r²SCAN run on NiPd₃ [I4/mmm, #139] finished: hull distance = 38 meV per atom, cohesion energy = 4.22 eV per atom, volumetric mass density = 11.12 g cm⁻³
r2SCAN shifted to the HSE06 gap run on Y₆TcO₁₂ [R3̄, #148] finished: calculated optical absorption onset relative to Eg = 0.12 eV, energy at which direct absorption first reaches 10 per micrometre = 3.28 eV, absorption coefficient at 589 nm from direct transitions = 0.00 per μm, ideal solar cell efficiency for a 0.5 μm thick absorber with direct absorption only = 12.2 %
HSE06+SOC run on Ag₂GeS₃ [Imm2, #44] finished: undoped electrical conductivity over relaxation time at 600 K = 0.0023 ×10¹⁸ per Ω m s, undoped electrical conductivity over relaxation time at 900 K = 0.052 ×10¹⁸ per Ω m s
r2SCAN shifted to the HSE06 gap run on CsNaTc₂O₈ [R3̄m, #166] finished: RI (long-wavelength limit) = 1.90, ion-clamped dielectric constant = 3.62, real part of the complex refractive index at 589 nm = 1.96, optical anisotropy Δn in the long-wavelength limit = 0.005, birefringence at a wavelength of 589 nm = 0.006, Abbe number = 23
r2SCAN+rVV10 run on Fm-3m NaBr(100) on Amm2 BaTiO3(100) finished: interfacial work of separation = 1.05 J/m², shortest interatomic distance across the interface = 2.66 Å, interface dipole barrier = 0.583 eV
G0W0 with the Bethe-Salpeter equation (from r2SCAN) run on C₁₆H₁₀N₂ [P2₁/c, #14] (remark: estimated for the indirect exciton, with the direct one at 1.97 eV) finished: calculated Eg^opt (G0W0+BSE) = 1.85 eV
rev-vdW-DF2, Reuss's bound, as under hydrostatic pressure run on rutile GeO2 [P42/mnm] finished: B0 = 211 GPa; vs lab value: bulk modulus 265 GPa (rutile type, K' fixed at 4, high-pressure X-ray diffraction)
GGA-PBEsol run on CuAl4InO8 [R3m] finished: elastic constant C33 = 375.2 GPa, elastic constant C44 = 63.95 GPa, Poisson's ratio from the Hill-averaged bulk and shear moduli = 0.306, speed of sound (longitudinal, polycrystalline) = 7.668 km/s, isotropic aggregate VS = 4.050 km/s, Debye temperature (elastic) = 626.0 K
GGA-PBEsol run on RbNa₂CuO₂ [Pnnm, #58] finished: calculated E_gap = 1.52 eV
r²SCAN run on CrAg₃Au₁₂ [P4/mmm, #123] finished: Cr-3d N(EF) per eV per Cr atom = 0.43, Ag-4d N(EF) per eV per Ag atom = 0.038, Au-5d N(EF) per eV per Au atom = 0.089
r2SCAN+rVV10 run on C₉H₁₀N₂O₄ [P1̄, #2] finished: n(N 2p) per atom summed over filled states = 2.8, occupied N 2p band center relative to the valence band maximum = -6.49 eV
HSE12 run on Ag₂ZnSiS₂Se₂ [Fmm2, #42] finished: cell volume per atom = 22.6 Å3/atom
r²SCAN run on VS [P6₃mc, #186], spins up-up-down-down (remark: doubtful) finished: relative energy (FM start = 0) = 27.12 meV per V atom
r²SCAN run on Er₃Tl₄ [R3̄, #148] finished: r2SCAN resistivity of a square wire of width 8 nm at 300 K = 102.6 μΩ cm
HSE run on NaPrTiO₄ [P4/nmm, #129], n-type carriers finished: thermopower S with 1e+18 carriers/cm³ at 900 K = -656 uV/K, thermopower S with 1e+19 carriers/cm³ at 900 K = -458 uV/K, thermopower S with 1e+20 carriers/cm³ at 900 K = -260 uV/K, thermopower S with 1e+21 carriers/cm³ at 900 K = -77 uV/K
GFN1-xTB (tight binding) run on CGe9Si2 [P3m1] finished: cell volume per atom = 22.0 Å3/atom